Simulation summary

When Mg₂AlTaO₆ (P4/mmm, #123) is calculated with revTPSS, the volume of the unit cell (Z = 1) is 113.0 Å³ and the volume per atom is 11.30 Å³.
We ran HISS on NiCu (Pm3̄m, #221) and found that its volume of the unit cell (2 atoms) is 23.10 Å³ and its volume per atom is 11.55 Å³.
When Ag3In4Sb (Pm) is calculated with GGA-PBEsol, the volume of the unit cell (Z = 1) is 179.3 Å³.
We ran MACE-MPA-0 (machine-learned potential) on CdMg3Zn2O6 (P1) and found that its volume of the unit cell (12 atoms) is 154.9 Å³.
When VPS₃ (C2/m, #12) is calculated with r2SCAN+rVV10, the volume of the unit cell is 385.6 Å³ and the number of atoms in the cell is 20.
When NiHf₂GeTe₅ (R3m, #160) is calculated with r2SCAN+rVV10, the volume of the unit cell (hexagonal axes) is 694.2 Å³, the number of formula units Z is 3 and the volume per atom is 25.71 Å³.
When pyrochlore La₂Ti₂O₇ is calculated with GGA-PBEsol, the volume of the unit cell (88 atoms) is 1114 Å³.
When LaPt2Al2 (I4/mmm) is calculated with GGA-PBEsol, the volume of the unit cell is 193.0 Å³, the number of formula units Z is 2 and the volume per atom is 19.30 Å³.
When V₁₀Mo (C2/m, #12) is calculated with GGA-PBEsol, the volume of the unit cell is 289.2 Å³ and the number of atoms in the cell is 22.
When K₂Pb₂PSb (P3m1, #156) is calculated with GGA-PBE, the volume of the unit cell is 216.4 Å³ and the number of formula units Z is 1.
When InB6N4Sb3 (Imm2) is calculated with GGA-PBEsol, the volume of the unit cell (Z = 2) is 329.5 Å³.
When Sr3FeO (Pm-3m) is calculated with r²SCAN, the volume of the unit cell is 136.0 Å³, the number of formula units Z is 1 and the volume per atom is 27.20 Å³.
We ran GGA-PBE on Sc₄AlN₅ (R3̄m, #166) and found that its volume of the unit cell (hexagonal axes) is 326.1 Å³ and its number of formula units Z is 3.
We ran r²SCAN on TaW2CN2 (Amm2) and found that its volume of the unit cell (Z = 2) is 125.3 Å³ and its volume per atom is 10.44 Å³.
We ran PW91 on Li₂PdIn (F4̄3m, #216) and found that its volume of the unit cell is 266.5 Å³ and its number of atoms in the cell is 16.
We ran MACE-MPA-0 (machine-learned potential) on MgCd2S2Se (P3m1) and found that its volume of the unit cell is 159.5 Å³ and its number of formula units Z is 1.